Calculated properties

According to PBEsol, HfN2Nb (P63/mmc, No. 194) has a D_calc of 11.38 g/cm3, an average distance from each atom to its closest neighbor of 2.217 Å, a cell length a of 3.062 Å, a unit-cell parameter c of 10.76 Å and a Nb-site bond length averaged over the 6 nearest neighbours of 2.213 Å. At the r2SCAN level, amorphous Co59Ga7B29C5 alloy (at.%) (remark: a learned potential made the glass) shows a material density of 7.88 g/cm3. According to r2SCAN, As7Ga6In (R3m, No. 160) has a D_calc of 5.317 g/cm3, an average distance from each atom to its closest neighbor of 2.463 Å, a cell length a of 4.053 Å, a unit-cell parameter c of 69.64 Å and an As-site bond length averaged over the 4 nearest neighbours of 2.485 Å. At the r2SCAN+rVV10 level, amorphous Si79Zr16Al5 oxynitride with 46% N (remark: a learned potential made the glass) shows a material density of 3.220 g/cm3, a Young's modulus E of 156.142 GPa, an average cation coordination of 4.289, a mean bond length of 1.793 Å and a formation energy per atom of -2.116 eV/atom. According to r2SCAN, Lu2O2(O2) (C2/m) has a D_calc of 9.47 g/cm3, an energy relative to the most stable decomposition products of 25 meV atom⁻¹ and an atomisation energy per atom of 6.53 eV/atom. According to r2SCAN, SiSr4Zn3 (Pmm2, No. 25) has a D_calc of 3.89 g/cm3, an energy relative to the most stable decomposition products of 35 meV atom⁻¹, an atomisation energy per atom of 2.31 eV/atom and a total density of states (TDOS) at E_F of 0.64 per eV per atom. According to r2SCAN, NaLaMgWO6 (C2/m) has a D_calc of 6.44 g/cm3, an energy relative to the most stable decomposition products of -22 meV atom⁻¹ and an atomisation energy per atom of 6.08 eV/atom. At the PBEsol level, Co5SiZr3 (P-3m1, No. 164) shows a D_calc of 8.27 g/cm3, an energy relative to the most stable decomposition products of 9 meV atom⁻¹ and a total density of states (TDOS) at E_F of 0.90 per eV per atom.